Simulation summary

RhIn3 (P42/mnm), holes
functional: HSE06 + SOC
thermoelectric power (TEP) at 900 K with doping of 1e+18 per cubic centimetre: -10 μV K⁻¹
thermoelectric power (TEP) at 900 K with doping of 1e+19 per cubic centimetre: -10 μV K⁻¹
thermoelectric power (TEP) at 900 K with doping of 1e+20 per cubic centimetre: -10 μV K⁻¹
thermoelectric power (TEP) at 900 K with doping of 1e+21 per cubic centimetre: -15 μV K⁻¹

rutile-type F2Zn, valence-band holes
functional: r²SCAN + SOC
thermoelectric power (TEP) at 900 K with doping of 1e+18 per cubic centimetre: 917 μV K⁻¹
thermoelectric power (TEP) at 900 K with doping of 1e+19 per cubic centimetre: 719 μV K⁻¹
thermoelectric power (TEP) at 900 K with doping of 1e+20 per cubic centimetre: 520 μV K⁻¹
thermoelectric power (TEP) at 900 K with doping of 1e+21 per cubic centimetre: 321 μV K⁻¹

GePtS3 (C2/m), valence-band holes
functional: r²SCAN + SOC
thermoelectric power (TEP) at 900 K with doping of 1e+18 per cubic centimetre: 670 μV K⁻¹
thermoelectric power (TEP) at 900 K with doping of 1e+19 per cubic centimetre: 476 μV K⁻¹
thermoelectric power (TEP) at 900 K with doping of 1e+20 per cubic centimetre: 282 μV K⁻¹

Ge3La2Zn6 (P-62m), electrons in the conduction band
functional: r²SCAN + SOC
remark: The undoped crystal's own electrons and holes change the coefficient by 10 μV/K or more up to 10²¹ per cm³ at 300 K, up to 10²¹ at 600 K and up to 10²¹ at 900 K, and the second set's often at heavier doping and lower temperature too. Those values hang on the overlap, and on giving electrons and holes the same relaxation time. r2SCAN can close a real gap. HSE06 gives these bands no gap
thermoelectric power (TEP) at 900 K with doping of 1e+18 per cubic centimetre: -25 μV K⁻¹
thermoelectric power (TEP) at 900 K with doping of 1e+19 per cubic centimetre: -26 μV K⁻¹
thermoelectric power (TEP) at 900 K with doping of 1e+20 per cubic centimetre: -34 μV K⁻¹
thermoelectric power (TEP) at 900 K with doping of 1e+21 per cubic centimetre: -51 μV K⁻¹

N6Zn (P21/c), electrons in the conduction band
functional: HSE06 + SOC
remark: The electrons are so heavy that they may hop rather than move in bands, which the calculation assumes
thermoelectric power (TEP) at 900 K with doping of 1e+18 per cubic centimetre: -780 μV K⁻¹
thermoelectric power (TEP) at 900 K with doping of 1e+19 per cubic centimetre: -581 μV K⁻¹
thermoelectric power (TEP) at 900 K with doping of 1e+20 per cubic centimetre: -382 μV K⁻¹
thermoelectric power (TEP) at 900 K with doping of 1e+21 per cubic centimetre: -180 μV K⁻¹

BaO6SnTe (P-31c), valence-band holes
functional: HSE06 + SOC
remark: The holes are so heavy that they may hop rather than move in bands, which the calculation assumes
thermoelectric power (TEP) at 900 K with doping of 1e+18 per cubic centimetre: 878 μV K⁻¹
thermoelectric power (TEP) at 900 K with doping of 1e+19 per cubic centimetre: 679 μV K⁻¹
thermoelectric power (TEP) at 900 K with doping of 1e+20 per cubic centimetre: 481 μV K⁻¹
thermoelectric power (TEP) at 900 K with doping of 1e+21 per cubic centimetre: 282 μV K⁻¹

Ga2STe3Zn (P1), valence-band holes
functional: r²SCAN + SOC
thermoelectric power (TEP) at 900 K with doping of 1e+18 per cubic centimetre: 657 μV K⁻¹
thermoelectric power (TEP) at 900 K with doping of 1e+19 per cubic centimetre: 461 μV K⁻¹
thermoelectric power (TEP) at 900 K with doping of 1e+20 per cubic centimetre: 277 μV K⁻¹
thermoelectric power (TEP) at 900 K with doping of 1e+21 per cubic centimetre: 130 μV K⁻¹

CaPdTe (P63/mmc), electrons in the conduction band
functional: HSE06 + SOC
thermoelectric power (TEP) at 900 K with doping of 1e+18 per cubic centimetre: 33 μV K⁻¹
thermoelectric power (TEP) at 900 K with doping of 1e+19 per cubic centimetre: -152 μV K⁻¹
thermoelectric power (TEP) at 900 K with doping of 1e+20 per cubic centimetre: -233 μV K⁻¹
thermoelectric power (TEP) at 900 K with doping of 1e+21 per cubic centimetre: -189 μV K⁻¹

F6K2Ti (P-3m1), valence-band holes
functional: HSE06 + SOC
remark: The holes are so heavy that they may hop rather than move in bands, which the calculation assumes
thermoelectric power (TEP) at 900 K with doping of 1e+18 per cubic centimetre: 951 μV K⁻¹
thermoelectric power (TEP) at 900 K with doping of 1e+19 per cubic centimetre: 753 μV K⁻¹
thermoelectric power (TEP) at 900 K with doping of 1e+20 per cubic centimetre: 555 μV K⁻¹
thermoelectric power (TEP) at 900 K with doping of 1e+21 per cubic centimetre: 357 μV K⁻¹

SrBi2Ta2O9 (Cmc21), holes
functional: HSE06 + SOC
thermoelectric power (TEP) at 900 K with doping of 1e+18 per cubic centimetre: 839 μV K⁻¹
thermoelectric power (TEP) at 900 K with doping of 1e+19 per cubic centimetre: 641 μV K⁻¹
thermoelectric power (TEP) at 900 K with doping of 1e+20 per cubic centimetre: 442 μV K⁻¹
thermoelectric power (TEP) at 900 K with doping of 1e+21 per cubic centimetre: 243 μV K⁻¹

ordered GeTe0.5Se0.5 (Pmc21), valence-band holes
functional: HSE06 + SOC
thermoelectric power (TEP) at 900 K with doping of 1e+18 per cubic centimetre: 98 μV K⁻¹
thermoelectric power (TEP) at 900 K with doping of 1e+19 per cubic centimetre: 246 μV K⁻¹
thermoelectric power (TEP) at 900 K with doping of 1e+20 per cubic centimetre: 268 μV K⁻¹
thermoelectric power (TEP) at 900 K with doping of 1e+21 per cubic centimetre: 110 μV K⁻¹

F6K2NaTl (Fm-3m), valence-band holes
functional: r²SCAN + SOC
remark: The holes are so heavy that they may hop rather than move in bands, which the calculation assumes
thermoelectric power (TEP) at 900 K with doping of 1e+18 per cubic centimetre: 934 μV K⁻¹
thermoelectric power (TEP) at 900 K with doping of 1e+19 per cubic centimetre: 736 μV K⁻¹
thermoelectric power (TEP) at 900 K with doping of 1e+20 per cubic centimetre: 538 μV K⁻¹
thermoelectric power (TEP) at 900 K with doping of 1e+21 per cubic centimetre: 337 μV K⁻¹

HfN4Ti2 (Cmcm), electrons in the conduction band
functional: HSE06 + SOC
thermoelectric power (TEP) at 900 K with doping of 1e+18 per cubic centimetre: -12 μV K⁻¹
thermoelectric power (TEP) at 900 K with doping of 1e+19 per cubic centimetre: -15 μV K⁻¹
thermoelectric power (TEP) at 900 K with doping of 1e+20 per cubic centimetre: -43 μV K⁻¹
thermoelectric power (TEP) at 900 K with doping of 1e+21 per cubic centimetre: -51 μV K⁻¹

AsPt5Tl (P4/mmm), electrons in the conduction band
functional: HSE06 + SOC
thermoelectric power (TEP) at 900 K with doping of 1e+18 per cubic centimetre: -5 μV K⁻¹
thermoelectric power (TEP) at 900 K with doping of 1e+19 per cubic centimetre: -5 μV K⁻¹
thermoelectric power (TEP) at 900 K with doping of 1e+20 per cubic centimetre: -6 μV K⁻¹
thermoelectric power (TEP) at 900 K with doping of 1e+21 per cubic centimetre: -17 μV K⁻¹

ErO4V (I41/amd), valence-band holes
functional: r²SCAN + SOC
thermoelectric power (TEP) at 900 K with doping of 1e+18 per cubic centimetre: 872 μV K⁻¹
thermoelectric power (TEP) at 900 K with doping of 1e+19 per cubic centimetre: 674 μV K⁻¹
thermoelectric power (TEP) at 900 K with doping of 1e+20 per cubic centimetre: 476 μV K⁻¹
thermoelectric power (TEP) at 900 K with doping of 1e+21 per cubic centimetre: 281 μV K⁻¹

CaSeSrTe (R3m), electrons in the conduction band
functional: HSE06 + SOC
thermoelectric power (TEP) at 900 K with doping of 1e+18 per cubic centimetre: -626 μV K⁻¹
thermoelectric power (TEP) at 900 K with doping of 1e+19 per cubic centimetre: -428 μV K⁻¹
thermoelectric power (TEP) at 900 K with doping of 1e+20 per cubic centimetre: -236 μV K⁻¹
thermoelectric power (TEP) at 900 K with doping of 1e+21 per cubic centimetre: -83 μV K⁻¹

Ga2S3SeZn (P1), valence-band holes
functional: HSE06 + SOC
thermoelectric power (TEP) at 900 K with doping of 1e+18 per cubic centimetre: 739 μV K⁻¹
thermoelectric power (TEP) at 900 K with doping of 1e+19 per cubic centimetre: 541 μV K⁻¹
thermoelectric power (TEP) at 900 K with doping of 1e+20 per cubic centimetre: 347 μV K⁻¹
thermoelectric power (TEP) at 900 K with doping of 1e+21 per cubic centimetre: 176 μV K⁻¹

benitoite-type CaKO9P3, valence-band holes
functional: r²SCAN + SOC
thermoelectric power (TEP) at 900 K with doping of 1e+18 per cubic centimetre: 796 μV K⁻¹
thermoelectric power (TEP) at 900 K with doping of 1e+19 per cubic centimetre: 598 μV K⁻¹
thermoelectric power (TEP) at 900 K with doping of 1e+20 per cubic centimetre: 399 μV K⁻¹
thermoelectric power (TEP) at 900 K with doping of 1e+21 per cubic centimetre: 199 μV K⁻¹

H3KNO3P (P21/c), electrons in the conduction band
functional: HSE06 + SOC
thermoelectric power (TEP) at 900 K with doping of 1e+18 per cubic centimetre: -562 μV K⁻¹
thermoelectric power (TEP) at 900 K with doping of 1e+19 per cubic centimetre: -365 μV K⁻¹
thermoelectric power (TEP) at 900 K with doping of 1e+20 per cubic centimetre: -179 μV K⁻¹

Ba3S5Si (Pnma), electrons in the conduction band
functional: r²SCAN + SOC
thermoelectric power (TEP) at 900 K with doping of 1e+18 per cubic centimetre: -721 μV K⁻¹
thermoelectric power (TEP) at 900 K with doping of 1e+19 per cubic centimetre: -523 μV K⁻¹
thermoelectric power (TEP) at 900 K with doping of 1e+20 per cubic centimetre: -327 μV K⁻¹
thermoelectric power (TEP) at 900 K with doping of 1e+21 per cubic centimetre: -140 μV K⁻¹

Li2O2 (P-6m2), electrons
functional: r²SCAN + SOC
thermoelectric power (TEP) at 900 K with doping of 1e+18 per cubic centimetre: -731 μV K⁻¹
thermoelectric power (TEP) at 900 K with doping of 1e+19 per cubic centimetre: -533 μV K⁻¹
thermoelectric power (TEP) at 900 K with doping of 1e+20 per cubic centimetre: -338 μV K⁻¹
thermoelectric power (TEP) at 900 K with doping of 1e+21 per cubic centimetre: -168 μV K⁻¹

BaCdFSb (P4/nmm), valence-band holes
functional: HSE06 + SOC
thermoelectric power (TEP) at 900 K with doping of 1e+18 per cubic centimetre: 87 μV K⁻¹
thermoelectric power (TEP) at 900 K with doping of 1e+19 per cubic centimetre: 378 μV K⁻¹
thermoelectric power (TEP) at 900 K with doping of 1e+20 per cubic centimetre: 210 μV K⁻¹
thermoelectric power (TEP) at 900 K with doping of 1e+21 per cubic centimetre: 90 μV K⁻¹

MgSb2O6 (P42/mnm), electrons
functional: HSE06 + SOC
thermoelectric power (TEP) at 900 K with doping of 1e+18 per cubic centimetre: -487 μV K⁻¹
thermoelectric power (TEP) at 900 K with doping of 1e+19 per cubic centimetre: -292 μV K⁻¹
thermoelectric power (TEP) at 900 K with doping of 1e+20 per cubic centimetre: -121 μV K⁻¹

Sb2SeS2 (C2/m), holes
functional: HSE06 + SOC
thermoelectric power (TEP) at 900 K with doping of 1e+18 per cubic centimetre: 664 μV K⁻¹
thermoelectric power (TEP) at 900 K with doping of 1e+19 per cubic centimetre: 469 μV K⁻¹
thermoelectric power (TEP) at 900 K with doping of 1e+20 per cubic centimetre: 278 μV K⁻¹
thermoelectric power (TEP) at 900 K with doping of 1e+21 per cubic centimetre: 124 μV K⁻¹